First-principles data

monoclinic PbGeP<sub>2</sub>O<sub>8</sub> (C2/c), n-type carriers
functional: r2SCAN + spin-orbit coupling
highest power factor over relaxation time (300 K): 3.3 ×10¹⁰ W/(m K² s)
highest power factor over relaxation time (600 K): 6.3 ×10¹⁰ W/(m K² s)
highest power factor over relaxation time (900 K): 7.6 ×10¹⁰ W/(m K² s)

monoclinic GaZnAgS<sub>3</sub> (Cm)
functional: DFT-HSE06
calculated least direct gap: 1.98 eV
calculated band gap with spin-orbit coupling: 1.93 eV

monoclinic VCuCaTe<sub>3</sub> (P2<sub>1</sub>/m)
functional: r2SCAN+rVV10
states at the Fermi level per eV per atom of its element (Ca 3d): 0.092
states at the Fermi level per eV per atom of its element (Cu 3d): 0.18
states at the Fermi level per eV per atom of its element (V 3d): 1.55
states at the Fermi level per eV per atom of its element (Te 5s): 0.006
states at the Fermi level per eV per atom of its element (Te 5p): 0.32

tetragonal In<sub>11</sub>Te<sub>16</sub> (P-4m2)
functional: r2SCAN+rVV10
states at the Fermi level: 0.16 per eV per atom

Fm-3m Al(100) on I-4 ZnAl2Se4(001), fit 2
functional: r2SCAN+rVV10
shortest distance across: 2.55 Å
interface dipole: -1.05 eV

I4/mcm Hf2Ge(112) on P63mc BeO(0001)A
functional: r2SCAN+rVV10 with HSE06 band edges
remark: this method failed a lab check: a barrier's change between two metals on one substrate
electron barrier: 4.75 eV
hole barrier: 4.85 eV

monoclinic OsTl<sub>2</sub>KCl<sub>8</sub> (P2/m)
functional: DFT-HSE06
calculated band gap: 0.70 eV

hexagonal Mg<sub>7</sub>Y (P-6m2)
functional: DFT-r2SCAN
field gradient Vzz (Y): 4.48 ×10²¹ V/m²
field gradient's asymmetry (Y): 0.00

tetragonal OsCeSi<sub>3</sub> (I4mm)
functional: revTPSS
volume: 17.2 Å³ per atom

monoclinic HgTi<sub>2</sub>Cl<sub>4</sub> (C2/m), P = 1.5 GPa
functional: PET-OMAD-S+D3(BJ) (machine-learned potential)
lowest optical phonon at the zone centre (negative if imaginary): 20.44 cm⁻¹

tetragonal PdNi<sub>3</sub>Ca<sub>2</sub>Sb<sub>4</sub> (P-4m2)
functional: DFT-r2SCAN
interband ε2 (3 eV): 9.3
interband ε2 (5 eV): 7.8

V3O7 (C2/c)
functional: r2SCAN+U shifted to the HSE06 gap
calculated onset above band gap: 0.60 eV
onset of direct absorption at 10 per μm: 4.17 eV
direct absorption at 589 nm: 0.00 per μm
efficiency of an ideal solar cell 0.5 μm thick by direct absorption: 7.9 %

monoclinic Y<sub>2</sub>LaLi<sub>3</sub>Te<sub>6</sub> (C2/m)
functional: r2SCAN+rVV10
mean electron effective mass: 0.43 electron masses

monoclinic Sm<sub>5</sub>As<sub>2</sub>O<sub>10</sub>Cl (C2/m)
functional: DFT-r2SCAN
formation energy: -3.10 eV per atom

wurtzite-stannite ZnAg<sub>2</sub>GeS<sub>4</sub>
functional: DD-RSH-CAM with spin-orbit coupling
calculated band gap: 2.38 eV
expt.: ZnAg2GeS4 (tetragonal, I-42m): band gap 2.5 eV

tetragonal Au<sub>4</sub>Cu<sub>3</sub>Pd(110) surface (P4/mmm)
functional: DFT-r2SCAN
surface energy: 1.30 J/m²

trigonal Mn<sub>2</sub>HgK<sub>3</sub>Cl<sub>9</sub> (P-3m1)
functional: r2SCAN+U+rVV10
hole mass (in the ab plane): 2.9 m_e
hole mass (along c): 4.5 m_e

CuGeO3 (C2/m), sheet, 1 layer
functional: r2SCAN+D3(BJ)
remark: not the ground state
surface ionization energy: 6.90 eV

hP16-tungsten triboride
functional: DFT-r2SCAN
reflectance (450 nm): 43 %
reflectance (550 nm): 44 %
reflectance (633 nm): 50 %
reflectance (650 nm): 51 %

Ga4SnSb2Se (I-42m), O on Sb's site, in the growth that favours it most
functional: r2SCAN+rVV10 with HSE06 band edges
formation energy with Fermi level in mid gap: 1.92 eV

NiGaSn (F-43m)
functional: PBEsol + spin-orbit coupling
superconducting temperature at other mu star (0.10): 0.19 K
superconducting temperature at other mu star (0.16): 0.00 K

tetragonal NpBr<sub>4</sub>F (I4/m)
functional: r2SCAN+rVV10 shifted to the HSE06 gap
calculated onset above band gap: 0.16 eV
onset of direct absorption at 10 per μm: 2.11 eV
direct absorption at 589 nm: 9.8 per μm
efficiency of an ideal solar cell 0.5 μm thick by direct absorption: 24.0 %

triclinic Sn<sub>4</sub>Na<sub>8</sub>O<sub>11</sub> (P1)
functional: DFT-r2SCAN
mean Bader basin volume (Na): 8.1 Å³
mean Bader basin volume (Sn): 13.7 Å³
mean Bader basin volume (O): 15.5 Å³

CeO<sub>2</sub>(111) on a BaF<sub>2</sub>(111) substrate
functional: r2SCAN+rVV10 with HSE06 band edges
valence offset (film less substrate): 2.39 eV
conduction offset (film less substrate): -2.97 eV

V5RuGe2 (P-4m2)
functional: r2SCAN+D3(BJ)-ATM
density of states within about 0.2 eV of the Fermi level: 0.510 states/eV per atom

orthorhombic Ga<sub>6</sub>Pd<sub>5</sub> (Immm)
functional: DFT-r2SCAN
width of hyperbolic range: 0.00 eV
mean interband ε2 from 800 to 2500 nm: 48

tetragonal Pt<sub>5</sub>FeTi<sub>4</sub> (P4/mmm)
functional: DFT-r2SCAN
permittivity at 633 nm (ε1): 1.6
permittivity at 633 nm (ε2): 18

BaCa3Si10O6N12 (P1), holes
functional: HSE06 + spin-orbit coupling
Seebeck coefficient at 300 K (doping 1e+18 per cm³): 603 μV/K
Seebeck coefficient at 300 K (doping 1e+19 per cm³): 405 μV/K
Seebeck coefficient at 300 K (doping 1e+20 per cm³): 208 μV/K
Seebeck coefficient at 300 K (doping 1e+21 per cm³): 57 μV/K

monoclinic Al<sub>3</sub>Zn<sub>2</sub> (C2/m)
functional: DFT-r2SCAN
electrons per atom (filled shells, Zn 3d): 9.9
band centre from the Fermi level (filled shells, Zn 3d): -7.98 eV
electrons per atom (filled shells, Al 3p): 2.4
band centre from the Fermi level (filled shells, Al 3p): -4.48 eV

Cm2Cl5 (C2/c)
functional: DFT-HSE06
calculated least direct gap: 0.53 eV

monoclinic Rb<sub>2</sub>SiSe<sub>4</sub> (C2/m)
functional: r2SCAN+rVV10
mean electron effective mass: 1.30 electron masses

rhombohedral ordered KI<sub>0.5</sub>Br<sub>0.5</sub> (R-3m)
functional: r2SCAN+rVV10 shifted to the HSE06 gap
onset of direct absorption at 1 per μm: 4.98 eV
calculated onset above band gap: 0.06 eV
onset of direct absorption at 10 per μm: 6.18 eV
direct absorption at 589 nm: 0.00 per μm
efficiency of an ideal solar cell 0.5 μm thick by direct absorption: 0.0 %